When L12 TaCo3 is calculated with HSE12, the lowest zone-center optical phonon frequency (negative if imaginary) is 181.1 cm⁻¹. When Ga2AlAs3 (space group I-4m2) (at 1 GPa) is calculated with r2SCAN, the lowest zone-center optical phonon frequency (negative if imaginary) is 73.31 cm⁻¹, the κl,avg (300 K) is 37.59 W/mK, the phonon thermal conductivity κph in the plane normal to c at 300 K is 40.83 W/mK and the average lattice thermal conductivity of the isotopically pure crystal at 300 K is 38.25 W/mK. When CsZnSb (space group P-6m2) is calculated with PET-MAD-S 1.6 (machine-learned potential), the lowest zone-center optical phonon frequency (negative if imaginary) is 56.80 cm⁻¹. We ran HSE06 on fluorite-type LuH2 (space group Fm-3m) (+4.5% shear strain between [001] and [110]) and found that its lowest zone-center optical phonon frequency (negative if imaginary) is 930.9 cm⁻¹. We ran PBEsol on Ag4SiGeSe6 (space group Cm) and found that its lowest zone-center optical phonon frequency (negative if imaginary) is 22.89 cm⁻¹. When Mg2Er (space group Fd-3m) is calculated with HSE06 (remark: doubtful), the lowest zone-center optical phonon frequency (negative if imaginary) is 71.08 cm⁻¹. We ran PET-OMat-S+D3(BJ) (machine-learned potential) on Tl2Ga2Se3Te (space group R3m) (+2.4% biaxial strain in the (0001) plane, other dimensions held) and found that its lowest zone-center optical phonon frequency (negative if imaginary) is 17.00 cm⁻¹. We ran rev-vdW-DF2 on SnTaS3Se (space group P3m1) and found that its lowest zone-center optical phonon frequency (negative if imaginary) is 27.21 cm⁻¹. When YPdMgGe2 (space group I-4m2) is calculated with MACE-MPA-0 (machine-learned potential), the lowest zone-center optical phonon frequency (negative if imaginary) is 68.38 cm⁻¹. We ran LDA on orthorhombic GeS (space group Pnma) (remark: doubtful: it relaxed to a cell whose proportions differ from the given one's by over 8%) and found that its lowest zone-center optical phonon frequency (negative if imaginary) is 55.58 cm⁻¹. We ran HSE06 on MgYAu2Hg2 (space group P-3m1) (on the lattice of MgYAu2Zn2) and found that its lowest zone-center optical phonon frequency (negative if imaginary) is 38.14 cm⁻¹. When CsLi2BiBr6 (space group R-3) is calculated with r2SCAN, the lowest zone-center optical phonon frequency (negative if imaginary) is 30.49 cm⁻¹, the direction-averaged optical dielectric constant is 3.030, the orientationally averaged refractive index in the long-wavelength limit is 1.741 and the birefringence (ne − no) is -0.189. We ran r2SCAN on Nb2B (space group R3m) and found that its lowest zone-center optical phonon frequency (negative if imaginary) is -88.12 cm⁻¹. When Ta4Rh4Ga2BiSb (space group I-4) is calculated with PET-MAD-S 1.6 (machine-learned potential), the lowest zone-center optical phonon frequency (negative if imaginary) is 102.4 cm⁻¹. We ran PBEsol on Mg2Hg3Se3Te2 (space group R3m) (+3% biaxial strain in the (0001) plane) and found that its lowest zone-center optical phonon frequency (negative if imaginary) is 17.12 cm⁻¹. We ran rev-vdW-DF2 on Pb4CGe3 (space group P-4m2) (+3% biaxial strain in the (001) plane, other dimensions held) and found that its lowest zone-center optical phonon frequency (negative if imaginary) is 25.48 cm⁻¹.